Q: What does r2SCAN+rVV10 give for R-3m AgScO2(01-12) on Fm-3m PbS(100)?
A: The work of separation W_sep is 0.618 J m-2, the minimum interfacial distance is 2.44 Å and the interface dipole barrier is -0.132 eV.